crystal	symmetry	functional	result
Bi₃InPt₄Sr₂	P4̄m2	r2SCAN+rVV10	shortest Pt–Bi distance 2.70 Å; shortest Pt–In distance 2.74 Å; shortest Sr–Pt distance 3.52 Å
Cu3Ta8S24	Pm	r2SCAN	shortest S–S bond length 2.05 Å; shortest Ta–S distance 2.16 Å; shortest Cu–S distance 2.27 Å
Na₃S₆Sm₂Y	C2/m	r2SCAN	shortest Y–S distance 2.76 Å; shortest Sm–S distance 2.80 Å; shortest Na–S distance 2.92 Å
Ba₂Ga₃InSn₄	P4̄m2	r2SCAN	shortest Ga–Sn distance 2.72 Å; shortest In–Sn distance 2.93 Å; shortest Ba–Sn distance 3.69 Å
CsCl-type LuPd	Pm3̄m	r2SCAN	shortest Lu–Pd distance 2.96 Å
Cl₅CuNp	C2/c	r2SCAN+U+rVV10	shortest Cu–Cl distance 2.28 Å; shortest Np–Cl distance 2.58 Å
AlCuTa	Amm2	r2SCAN	shortest Cu–Cu bond length 2.38 Å; shortest Cu–Al distance 2.42 Å; shortest Ta–Cu distance 2.85 Å; shortest Ta–Al distance 2.86 Å
H₄N₄	Pmna	r2SCAN+rVV10	shortest N–H distance 1.03 Å; shortest N–N bond length 1.17 Å
AuLaSiZn₂	Imm2	r2SCAN	shortest Zn–Si distance 2.43 Å; shortest Au–Si distance 2.53 Å; shortest La–Zn distance 3.26 Å
AcUHfO6	P-31c	r2SCAN+U	shortest Hf–O distance 2.09 Å; shortest U–O distance 2.16 Å; shortest Ac–O distance 2.56 Å
BaNi₂P₄	Fddd	r2SCAN	shortest Ni–P distance 2.20 Å; shortest Ba–P distance 3.19 Å
Nb2PdSn	P4/mmm	r2SCAN	shortest Nb–Nb bond length 2.80 Å; shortest Pd–Sn distance 2.80 Å
GdP₂RbS₆	P1̄	r2SCAN+rVV10	shortest P–S distance 2.01 Å; shortest Gd–S distance 2.82 Å; shortest Rb–S distance 3.20 Å
HMg₂N	I4₁/amd	r2SCAN	shortest Mg–H distance 2.11 Å; shortest Mg–N distance 2.11 Å
C16H10Cl4O6Zn	P-1	r2SCAN+rVV10	shortest H–C distance 1.08 Å; shortest C–O distance 1.26 Å; shortest C–C bond length 1.38 Å; shortest C–Cl distance 1.72 Å; shortest Zn–O distance 1.93 Å
MoMnGa	I4mm	r2SCAN	shortest Mn–Ga distance 2.64 Å; shortest Mo–Mn distance 2.64 Å
NdRbS₂	R3̄m	r2SCAN+rVV10	shortest Nd–S distance 2.86 Å; shortest Rb–S distance 3.33 Å
Sr2MnNbO6	Pnma	r2SCAN+U	shortest Mn–O distance 1.91 Å; shortest Nb–O distance 1.91 Å; shortest Sr–O distance 2.68 Å
HfMgZn₂	P4/mmm	r2SCAN	shortest Mg–Zn distance 2.81 Å; shortest Hf–Zn distance 2.87 Å
ScNi4	C2/m	r2SCAN	shortest Ni–Ni bond length 2.34 Å; shortest Sc–Ni distance 2.70 Å
Ca2ZnAl6	C2/m	r2SCAN	shortest Zn–Al distance 2.59 Å; shortest Al–Al bond length 2.67 Å; shortest Ca–Al distance 3.14 Å
CCrGaMn	P6̄m2	r2SCAN	shortest Cr–C distance 1.99 Å; shortest Mn–C distance 2.02 Å; shortest Mn–Ga distance 2.65 Å; shortest Cr–Ga distance 2.69 Å
Al₅Sc₄Sr	P4/mmm	r2SCAN	shortest Sc–Al distance 2.91 Å; shortest Sr–Al distance 3.37 Å
Fr2Hg3Sn2S8	P-1	r2SCAN+rVV10	shortest Hg–S distance 2.35 Å; shortest Sn–S distance 2.39 Å; shortest Fr–S distance 3.62 Å
LaPd2In5	Immm	r2SCAN	shortest Pd–In distance 2.66 Å; shortest La–Pd distance 3.41 Å
Ir₃NiRh₃	P6₃/m	r2SCAN	shortest Ir–Ir bond length 2.64 Å; shortest Rh–Ir distance 2.65 Å; shortest Ni–Ir distance 2.66 Å
As₂K₃Te₄	C2/c	r2SCAN+rVV10	shortest As–As bond length 2.53 Å; shortest As–Te distance 2.56 Å; shortest K–Te distance 3.52 Å
Ir₄LiZr₃	I4/mmm	r2SCAN	shortest Zr–Ir distance 2.76 Å; shortest Li–Ir distance 2.78 Å
NaAg2Cd4	I4/mmm	r2SCAN	shortest Ag–Ag bond length 2.82 Å; shortest Cd–Cd bond length 2.89 Å; shortest Na–Cd distance 3.09 Å
SrInSi	C2/m	r2SCAN	shortest Si–Si bond length 2.39 Å; shortest In–Si distance 2.64 Å; shortest Sr–Si distance 3.35 Å
Cs₃K₂NpO₆	C2/m	r2SCAN	shortest Np–O distance 2.03 Å; shortest K–O distance 2.77 Å; shortest Cs–O distance 2.92 Å
ordered In₀.₅Ga₀.₅I	R3̄m	r2SCAN+rVV10	shortest Ga–I distance 3.27 Å; shortest In–I distance 3.42 Å